1. V9Sc7O24 [P1, no. 1], (10-1)-oriented surface, terminated by O over VO, from the bulk band edges: HSE surface electron affinity 2.37 eV
2. BaS2F10 [C2/c, no. 15]: r2SCAN+rVV10 mean Bader charge (Ba) 1.77 e, mean Bader charge (S) 2.51 e, mean Bader charge (F) -0.68 e
3. CeYC2Cl2 [Cm]: r2SCAN+rVV10 site moments (Ce) 0.77 μB
4. Ti2PbO6 [C2/m, no. 12], conduction electrons: HSE06 + SOC highest power factor over relaxation time (300 K) 7.0 ×10¹⁰ W/(m K² s), highest power factor over relaxation time (600 K) 20 ×10¹⁰ W/(m K² s), highest power factor over relaxation time (900 K) 34 ×10¹⁰ W/(m K² s)
5. TaPrNaKO5 [P4/nmm, no. 129]: r2SCAN shifted to the HSE06 gap refractive index at 589 nm (across c) 1.86, refractive index at 589 nm (along c) 1.85
6. TiZrN2 [P3m1, no. 156], C(N) (site 2 of 6), doped with 5.56% carbon: r²SCAN lattice constant a 3.136 Å, lattice constant c 15.30 Å, mean distance from the doped site to its 6 nearest neighbours 2.131 Å, change in volume per atom 0.402 %
7. ThMnSe3 [Cmcm, no. 63], at a temperature of 300 K: r²SCAN frequency below which heat is carried (50%) 37 cm-1, frequency below which heat is carried (90%) 141 cm-1
8. Co5V3 [Cmmm, no. 65]: r²SCAN plasma frequency 2.65 eV, rms Fermi velocity 2.14 ×10⁵ m/s, resistivity times mean free path 16.5 ×10⁻¹⁶ Ω m², lowest plasma frequency 2.47 eV, highest plasma frequency 2.90 eV, resistivity times mean free path along best axis 14.3 ×10⁻¹⁶ Ω m²
9. V4TiSi3 [I4/mcm, no. 140]: r²SCAN bulk modulus 139 GPa
10. CmFePO [P4/nmm, no. 129]: r²SCAN field gradient Vzz (Fe) 2.51 ×10²¹ V/m², field gradient Vzz (P) -0.77 ×10²¹ V/m², field gradient Vzz (O) 1.19 ×10²¹ V/m², field gradient's asymmetry (O) 0.60
11. AlZn2Nb [P4/mmm, no. 123], spin-orbit: if heavy: r²SCAN phonon-limited resistivity at 300 K along the best direction in r2SCAN, with any correction for spin-orbit coupling 7.30 μΩ cm, ratio of the highest to the lowest resistivity by direction in r2SCAN, with any correction for spin-orbit coupling 1.04, phonon-limited resistivity at 77 K by Ziman's formula 0.78 μΩ cm, rise of the phonon-limited resistivity with temperature at 300 K in r2SCAN, with any correction for spin-orbit coupling 0.386 % per K, Drude lifetime of the electrons at 300 K in r2SCAN, with any correction for spin-orbit coupling 27.8 fs, plasma energy in r2SCAN, with any correction for spin-orbit coupling 4.88 eV
12. Al15CrTi4 [I4/m, no. 87]: GGA-PBEsol volume 15.2 Å³ per atom
13. V2NdK3O8 [P21/m, no. 11]: r²SCAN (remark: has imaginary modes; without LO-TO splitting) highest zone-center phonon 921 cm⁻¹
14. Pb2MgS2Se [P-3m1, no. 164], neutral Se(Pb), 24-atom simulation cell, with respect to the elemental phases: MACE-MPA-0 (machine-learned potential) formation energy 1.98 eV
15. C10H10LiNO3 [C2]: r2SCAN + SOC valence spin splitting 0.00 meV, conduction spin splitting 0.00 meV
16. In2Cd2AuRh [P4/mmm, no. 123], 4:4 superlattice: r²SCAN formation energy -0.24 eV per atom
17. AcRhTcO6 [P312]: r²SCAN largest spin moment within a sphere 0.73 μB
18. ZnFeCr2N [P4/mmm, no. 123]: r²SCAN resistivity times mean free path along worst axis 261 ×10⁻¹⁶ Ω m²
19. KTlSnF6 [P-31c]: r²SCAN hole mass (in the ab plane) 2.0 m_e, hole mass (along c) 2.5 m_e
20. ErGa3 [Pm-3m]: r²SCAN electrons per atom (filled shells, Er 5d) 2.5, band centre from the Fermi level (filled shells, Er 5d) -2.81 eV, electrons per atom (filled shells, Ga 4s) 1.1, band centre from the Fermi level (filled shells, Ga 4s) -6.15 eV, electrons per atom (filled shells, Ga 4p) 1.9, band centre from the Fermi level (filled shells, Ga 4p) -3.38 eV
21. BiTlNaRb [R3m, no. 160]: r2SCAN+rVV10 formation energy -0.36 eV per atom
22. Rh3Te8 [R-3]: r2SCAN+rVV10 states at Fermi level with spin-orbit coupling 0.31 per eV per atom
23. RhNi2Ti3 [P4/mmm, no. 123]: r²SCAN electrons per atom (filled shells, Ti 3d) 2.9, band centre from the Fermi level (filled shells, Ti 3d) -2.44 eV, electrons per atom (filled shells, Ni 3d) 8.8, band centre from the Fermi level (filled shells, Ni 3d) -2.51 eV, electrons per atom (filled shells, Rh 4d) 8.3, band centre from the Fermi level (filled shells, Rh 4d) -3.70 eV
24. ZnSe, vacancy-assisted diffusion of substitutional Cl on Se sites, 1+ charge state: HSE migration barrier (in all three dimensions) 2.29 eV